| formula | space group | system | functional | remark | result |
|---|---|---|---|---|---|
| tetragonal ordered Pt3In0.5Al0.5 | P4/mmm, #123 | - | r²SCAN+SOC | - | density of states within about 0.2 eV of the Fermi level 0.667 states/eV per atom |
| hexagonal Pd6SnTe2 (palladium tin telluride) | P-62m, #189 | (10-10) surface plane, 6.4 Å thick | DFT-LDA | - | density of states within about 0.2 eV of the Fermi level 0.531 states/eV per atom |
| orthorhombic SrAg2PbGe (strontium silver lead germanide) | Imm2, #44 | in the unit cell of SrAg2GaGe | DFT (PBEsol) | - | density of states within about 0.2 eV of the Fermi level 0.308 states/eV per atom |
| trigonal V2TaSiC4 | P3m1, #156 | -2% (10-10) biaxial strain | TM | - | density of states within about 0.2 eV of the Fermi level 0.584 states/eV per atom |
| cubic Cs2TlMnCl6 (cesium thallium manganese chloride) | Fm-3m, #225 | (110) surface plane, 11.2 Å thick | r²SCAN+rVV10 | - | density of states within about 0.2 eV of the Fermi level 0.157 states/eV per atom; spin polarisation near the Fermi level 100 %; largest spin moment on one atom 4.363 μB |
| Co4Pt5Zn | P4/mmm | (110) surface, 3.8 Å film | WC | - | density of states within about 0.2 eV of the Fermi level 1.326 states/eV per atom; spin polarisation near the Fermi level -74.19 %; largest spin moment on one atom 2.108 μB |
| tetragonal intermetallic WPt2Ni | I4/mmm, #139 | - | OFR2 | - | density of states within about 0.2 eV of the Fermi level 0.680 states/eV per atom; mean Fermi velocity 3.519 10⁵ m/s |
| tetragonal MnCoSe2 (manganese cobalt selenide) | P-4m2, #115 | atomically thin sheet, 4 ML | r²SCAN+rVV10 | doubtful: the run may have ended in a false, metastable or unconverged electronic or spin state | density of states within about 0.2 eV of the Fermi level 0.774 states/eV per atom; spin polarisation near the Fermi level 1.29 %; largest spin moment on one atom 3.702 μB |